compound, symmetry, system, method, remark, result
MgTl₂SiS₄, I4̄2m, -, r²SCAN, -, r2SCAN band gap without spin-orbit coupling 1.19 eV
Li₈N₂Te, I4₁md, -, r²SCAN, -, energy above the convex hull 0.0 meV atom⁻¹; cohesive energy 2.90 eV atom⁻¹; theoretical density 2.68 g/cc; formation energy with SOC -0.673 eV atom⁻¹
ordered CaI₀.₅Br₁.₅, R3̄m, -, r2SCAN+rVV10, -, in-plane (ab) hole effective mass 2.3 m_e; mh* (∥ c) 0.61 m_e
Fe₅Eu, P6/mmm, -, GGA-PBEsol, -, formation energy per atom 0.17 eV atom⁻¹
Bi₂Mg₂RbK, P4mm, -, r²SCAN, -, lowest q = 0 optical phonon frequency ν_opt (minus sign if imaginary) 55.30 1/cm; average lattice thermal conductivity at 300 K 2.357 W/mK; phonon thermal conductivity κph in the plane normal to c at 300 K 3.107 W/mK; lattice thermal conductivity κL along c at 300 K 0.856 W/mK; Tr(κL)/3 at 300 K with zero isotopic mass variance 2.393 W/mK
Fe2AlO4, P4122, -, r2SCAN+U, -, bulk-to-shear modulus ratio 2.56; longitudinal wave velocity 7.87 km s⁻¹; shear-wave speed cs 3.99 km s⁻¹; mean sound speed 4.47 km s⁻¹; Debye temperature 612 K; minimum lattice contribution to the thermal conductivity 1.9 W/mK
CoMo₂As₃, R3̄c, -, r2SCAN+rVV10, -, net spin moment 0.00 Bohr magnetons per atom
Na3Rh2VS6, C2/m, -, r²SCAN, -, average volume per atom 17.8 Å^3/atom
ZnLiNaO₂, C2/m, -, LDA, doubtful, directionally averaged hole effective mass (harmonic mean) 0.924 m_e
Ba2HfNb4O9, P4/mmm, -, r²SCAN, -, shear modulus μ 116 GPa; elastic modulus 290 GPa
Bi₄PtPd₃Y₄, P4̄3m, -, GGA-PBEsol, without LO-TO splitting, top zone-centre optical mode 176 1/cm
NpInCsCl₆, P312, -, r2SCAN+U, -, depth of the opposite-spin VBM below the overall VBM 0.11 eV; fully spin-polarised energy range at the bottom of the conduction band 0.68 eV
sinoite (disilicon dinitride oxide), -, N_O-F_O pair, HSE, -, E_bind for (F_O–N_O)⁺ formed from F_O⁺ + N_O⁰ (positive means attraction) 0.02 eV; E_bind for (F_O–N_O)⁰ formed from F_O⁺ + N_O⁻ (positive means attraction) 0.69 eV
AlTiIr₂, I4/mmm, -, r²SCAN, -, shear modulus μ 132 GPa; elastic modulus 338 GPa; Poisson's ratio ν 0.28; theoretical density 13.4 g/cc; hydrostatic bulk modulus 251 GPa; universal elastic anisotropy (AU) 0.25
Ni₃Nb₂Ge, P6₃/mmc, -, r²SCAN, -, ε2^inter(0.5 eV) 63; ε2^inter(0.75 eV) 51; ε2^inter(1 eV) 53; ε2^inter(1.25 eV) 47; ε2^inter(1.5 eV) 36; ε2^inter(2 eV) 24
Pt₃MnSe₈, R3̄m, calculated at 600 K, r2SCAN+rVV10, -, median phonon mean free path for heat conduction 71 nm; median phonon group velocity (heat-carrying modes) 2.2 km s⁻¹; median lifetime of the phonons responsible for heat conduction 22 ps
Pt₇Ge₂Sb, I4/mmm, -, r²SCAN, -, Sb 5s orbital occupancy per atom 1.7; occupied Sb 5s band center relative to the Fermi level -10.13 eV; Sb 5p orbital occupancy per atom 3.1; occupied Sb 5p band center relative to the Fermi level -5.64 eV
Ba3MgSi2O8, P-3, -, r²SCAN, -, shear modulus μ 55.2 GPa; elastic modulus 140 GPa; Poisson's ratio ν 0.27; theoretical density 5.18 g/cc; hydrostatic bulk modulus 101 GPa; universal elastic anisotropy (AU) 0.39
Pd₃IrZr₄, Pm, -, r²SCAN, -, ε2^inter(3 eV) 15; ε2^inter(5 eV) 11
Lu₃LaTe₂SeS, Pm, -, r²SCAN, -, DOS near EF (about ±0.4 eV) 0.369 states/eV per atom; Voigt–Reuss–Hill shear modulus 35.42 GPa; isotropic Young's modulus in the Voigt–Reuss–Hill (VRH) scheme 91.72 GPa; ΔE_mix vs. P2/m La₄Te₂SeS and P2/m Lu₄Te₂SeS 13.66 meV atom⁻¹; Poisson's ratio (Voigt–Reuss–Hill average) 0.295; longitudinal wave speed cL in a polycrystal 3.816 km s⁻¹
Al₈Y₃Ba, P3m1, -, GGA-PBEsol, -, lowest q = 0 optical phonon frequency ν_opt (minus sign if imaginary) 95.88 1/cm; phonon-limited basal-plane resistivity at 300 K 58.91 μΩ cm; c-axis ρe-ph at 300 K 43.94 μΩ cm; electron-phonon coupling constant λ 0.457; electron mean free path at 300 K 4.097 nm
TeO₂(110) on an YOF(0001) substrate, -, -, r2SCAN+rVV10 with HSE06 band edges, -, valence band offset ΔEv (positive if lower in YOF) 0.53 eV; conduction band offset ΔEc (positive if lower in YOF) -2.00 eV
PtRu₄Hf, F4̄3m, lattice parameters set to HfCo₄Pt values, SevenNet-l3i5 (machine-learned potential), without LO-TO splitting, top zone-centre optical mode 354 1/cm
Ge–O glass (33.3 at.% Ge and 66.7 at.% O), -, "point defect Re_Ge, mean across sites", HSE, this method missed its lab check; a learned potential made the glass, "ε_vert(0→+1) − E_VBM 1.67 eV; vertical transition level (0 → +1), depth below the conduction band minimum 3.56 eV; ε_vert(0→-1) − E_VBM 5.49 eV; vertical transition level (0 → -1), depth below the conduction band minimum -0.22 eV; ε_vert(-1→0) − E_VBM 2.99 eV; vertical transition level (-1 → 0), depth below the conduction band minimum 2.25 eV"
Fr₂GeS₄, C2/m, -, r2SCAN+rVV10, -, NN S–S separation 2.08 Å; shortest Ge–S bond length 2.14 Å; shortest Fr–S bond length 3.57 Å
Tl2ScInI6, R3, -, r2SCAN+rVV10, -, energy above the convex hull 56 meV atom⁻¹; cohesive energy 2.94 eV atom⁻¹; theoretical density 5.26 g/cc; formation energy with SOC -0.869 eV atom⁻¹
Ca2Ag4Sn3GeCl16, P1, -, a search for surface states (r2SCAN+rVV10), a learned potential puts a cut that couldn't be used 0.07 J/m² lower, theoretical intrusion of filled surface bands into the bulk gap 0.00 eV
C8H8Br2CoN2S2, C2/c, -, r2SCAN+rVV10 and HSE06, -, strongest IR peak position 3346 1/cm; IIR of the strongest band 1991 km/mol; summed IR intensity ΣI_IR 9422 km/mol; highest polar longitudinal optical phonon frequency 3479 1/cm
Al₁₂GaZn₆, R3̄, -, r²SCAN, -, ε2^inter(3 eV) 8.3; ε2^inter(5 eV) 1.3
ThCuKS₃, Cmcm, -, r²SCAN, -, average volume per atom 25.1 Å^3/atom
Ga₃Co₂V, P4/mmm, -, r²SCAN, -, largest sphere-integrated spin magnetic moment 1.71 μB
AlCuNi₂, I4/mmm, "(001) biaxial strain, ε = +1%", r²SCAN, -, average volume per atom 11.3 Å^3/atom